Computed values

r2SCAN+rVV10 run on Cu2SiTe3 (Imm2, no. 44) finished: cell volume V (12 atoms) = 307.7 Å³
GGA-PBE run on Ba2ZrTiO6 (P4/mmm, no. 123) finished: volume of the conventional unit cell = 143.1 Å³, number of formula units Z = 1
r²SCAN run on Al2AmS4 (Cccm) finished: cell volume (Z = 4) = 639.5 Å³, volume per atom = 22.84 Å³
r²SCAN run on KAuO2 (Cmce, no. 64) finished: volume of the conventional unit cell (Z = 8) = 527.0 Å³, volume per atom = 16.47 Å³
DFT-LDA run on Cd2MgS2Te (I-4m2, no. 119) finished: volume of the unit cell = 308.6 Å³, number of formula units Z = 2, volume per atom = 25.72 Å³
r²SCAN run on Zr6CuTe2 (P-62m, no. 189) finished: unit-cell volume (Z = 1) = 193.7 Å³
GGA-PBEsol run on orthorhombic tridymite (SiO2) (C222_1, no. 20) finished: cell volume (Z = 8) = 369.1 Å³
GGA-PBE run on Ti2AlC MAX phase (P63/mmc) finished: unit cell volume (8 atoms) = 111.9 Å³
GGA-PBEsol run on LuMgTi4Co6 (I4/mmm, no. 139) finished: unit cell volume = 322.3 Å³, number of formula units Z = 2
SevenNet-0+D3(BJ) (machine-learned potential) run on HfZr2SiO8 (Pmm2, no. 25) finished: cell volume = 127.9 Å³, number of atoms in the cell = 12
r²SCAN run on SrCu3O3 (Cmmm, no. 65) finished: cell volume V (Z = 20) = 1812 Å³
rVV10 run on WReS3Se (P3m1, no. 156) finished: volume of the conventional unit cell (Z = 2) = 229.8 Å³, volume per atom = 19.15 Å³